C3H8N10O4 [P-1] / r²SCAN+rVV10 / B/G ratio: 2.35 / longitudinal wave velocity: 3.84 km s⁻¹ / speed of sound (transverse waves): 2.00 km s⁻¹ / vm: 2.24 km s⁻¹ / Debye characteristic temperature: 320 K / glass limit of κ_lat: 1.0 W/(m K)
Ba2GeInPd6 [C2/m] / r²SCAN (remark: metallic, and in good metals electrons carry most of the heat) / B/G ratio: 2.81 / longitudinal wave velocity: 3.65 km s⁻¹ / speed of sound (transverse waves): 1.79 km s⁻¹ / vm: 2.01 km s⁻¹ / Debye characteristic temperature: 211 K / glass limit of κ_lat: 0.50 W/(m K)
BaSnSr [P-62m] / r²SCAN (remark: metallic, and in good metals electrons carry most of the heat) / B/G ratio: 1.49 / longitudinal wave velocity: 3.28 km s⁻¹ / speed of sound (transverse waves): 1.95 km s⁻¹ / vm: 2.16 km s⁻¹ / Debye characteristic temperature: 186 K / glass limit of κ_lat: 0.33 W/(m K)
CuLi7Si2 [Pnma] / r²SCAN (remark: metallic, and in good metals electrons carry most of the heat) / B/G ratio: 1.70 / longitudinal wave velocity: 6.03 km s⁻¹ / speed of sound (transverse waves): 3.46 km s⁻¹ / vm: 3.84 km s⁻¹ / Debye characteristic temperature: 464 K / glass limit of κ_lat: 1.2 W/(m K)
C7H9ClN4O4S [P-1] / r²SCAN+rVV10 / B/G ratio: 2.98 / longitudinal wave velocity: 3.80 km s⁻¹ / speed of sound (transverse waves): 1.83 km s⁻¹ / vm: 2.06 km s⁻¹ / Debye characteristic temperature: 284 K / glass limit of κ_lat: 0.89 W/(m K)
C12H16K2N12O16Zn [C2/m] / r²SCAN+rVV10 / B/G ratio: 2.86 / longitudinal wave velocity: 4.74 km s⁻¹ / speed of sound (transverse waves): 2.32 km s⁻¹ / vm: 2.60 km s⁻¹ / Debye characteristic temperature: 367 K / glass limit of κ_lat: 1.2 W/(m K)
F5ScSn [Immm] / r²SCAN / B/G ratio: 3.24 / longitudinal wave velocity: 5.27 km s⁻¹ / speed of sound (transverse waves): 2.46 km s⁻¹ / vm: 2.77 km s⁻¹ / Debye characteristic temperature: 320 K / glass limit of κ_lat: 0.85 W/(m K)
Li4P2Sr [R-3m] / r²SCAN / B/G ratio: 1.16 / longitudinal wave velocity: 6.35 km s⁻¹ / speed of sound (transverse waves): 4.02 km s⁻¹ / vm: 4.43 km s⁻¹ / Debye characteristic temperature: 505 K / glass limit of κ_lat: 1.2 W/(m K)
Na(N2H4)2(BH4) [Cc] / r²SCAN / B/G ratio: 2.45 / longitudinal wave velocity: 4.27 km s⁻¹ / speed of sound (transverse waves): 2.19 km s⁻¹ / vm: 2.46 km s⁻¹ / Debye characteristic temperature: 361 K / glass limit of κ_lat: 1.2 W/(m K)
beta-SnF2 [P212121] / r²SCAN / B/G ratio: 2.62 / longitudinal wave velocity: 2.06 km s⁻¹ / speed of sound (transverse waves): 1.04 km s⁻¹ / vm: 1.16 km s⁻¹ / Debye characteristic temperature: 131 K / glass limit of κ_lat: 0.33 W/(m K) [experimental value: SnF2 (monoclinic, C2/c): Debye temperature 198.4 K (single crystal, 293 K, from elastic constants, from Hill average velocities)]
CaCu2Mg2Si2 [R-3m] / r²SCAN (remark: metallic, and in good metals electrons carry most of the heat) / B/G ratio: 1.33 / longitudinal wave velocity: 6.28 km s⁻¹ / speed of sound (transverse waves): 3.85 km s⁻¹ / vm: 4.25 km s⁻¹ / Debye characteristic temperature: 483 K / glass limit of κ_lat: 1.1 W/(m K)
Y4AlTe3 [Cmmm] / r²SCAN+rVV10 (remark: metallic, and in good metals electrons carry most of the heat) / B/G ratio: 1.88 / longitudinal wave velocity: 4.31 km s⁻¹ / speed of sound (transverse waves): 2.41 km s⁻¹ / vm: 2.68 km s⁻¹ / Debye characteristic temperature: 260 K / glass limit of κ_lat: 0.54 W/(m K)
HfO6SnSr2 [Fm-3m] / r²SCAN / B/G ratio: 1.68 / longitudinal wave velocity: 6.67 km s⁻¹ / speed of sound (transverse waves): 3.84 km s⁻¹ / vm: 4.27 km s⁻¹ / Debye characteristic temperature: 531 K / glass limit of κ_lat: 1.4 W/(m K)
C13H16BNO2 [C2/c] / r²SCAN+rVV10 / B/G ratio: 2.47 / longitudinal wave velocity: 3.23 km s⁻¹ / speed of sound (transverse waves): 1.66 km s⁻¹ / vm: 1.86 km s⁻¹ / Debye characteristic temperature: 262 K / glass limit of κ_lat: 0.82 W/(m K)
Au2HfZn8 [Immm] / r²SCAN (remark: metallic, and in good metals electrons carry most of the heat) / B/G ratio: 3.09 / longitudinal wave velocity: 3.64 km s⁻¹ / speed of sound (transverse waves): 1.73 km s⁻¹ / vm: 1.95 km s⁻¹ / Debye characteristic temperature: 230 K / glass limit of κ_lat: 0.62 W/(m K)
C12H10Br2N2Zn [P-1] / r²SCAN+rVV10 / B/G ratio: 2.92 / longitudinal wave velocity: 2.98 km s⁻¹ / speed of sound (transverse waves): 1.45 km s⁻¹ / vm: 1.63 km s⁻¹ / Debye characteristic temperature: 213 K / glass limit of κ_lat: 0.64 W/(m K)